DFT results

RhTe6I3 [R-3c], Br_I, in equilibrium with the host's decomposition products by r2SCAN+rVV10 with HSE06 band edges → formation energy at the VBM for charge state 0 0.43 eV
K2AuP [Cmcm], Au_i, defect formation energy minimized over growth conditions by r2SCAN+rVV10 with HSE06 band edges (remark: further charges may be stable) → formation energy at the VBM for charge state +1 0.75 eV, formation energy at the VBM for charge state -1 3.51 eV
Ba3CdTa2O9 [P-3m1], interstitial H, in the growth that favours it most by r2SCAN with HSE06 band edges → formation energy at the VBM for charge state +1 -1.72 eV, formation energy at the VBM for charge state -1 6.21 eV
CuGa2AsS2 [I-4m2], S vacancy, in the growth that favours it most by r2SCAN with HSE06 band edges → formation energy at the VBM for charge state 0 2.12 eV, formation energy at the VBM for charge state -1 2.73 eV, formation energy at the VBM for charge state -2 3.89 eV
RuAsP [Pmn21], V_P, defect formation energy minimized over growth conditions by r2SCAN with HSE06 band edges → formation energy at the VBM for charge state -1 3.76 eV, formation energy at the VBM for charge state -2 4.71 eV, formation energy at the VBM for charge state -3 5.83 eV
orthorhombic Ag2SO4 [Fddd], F on O's site, in the growth that favours it most by r2SCAN with HSE06 band edges → formation energy at the VBM for charge state +1 -0.23 eV, formation energy at the VBM for charge state -1 3.25 eV
Ba6SrZr(BO3)6 [R-3], V_Sr, defect formation energy minimized over growth conditions by r2SCAN with HSE06 band edges (remark: further charges may be stable) → formation energy at the VBM for charge state 0 4.84 eV, formation energy at the VBM for charge state -1 5.27 eV, formation energy at the VBM for charge state -2 7.03 eV
Ca2TiSnSi2O10 [P-1], P on Si's site, in the growth that favours it most by r2SCAN with HSE06 band edges (remark: further charges may be stable) → formation energy at the VBM for charge state +1 -3.01 eV, formation energy at the VBM for charge state 0 0.82 eV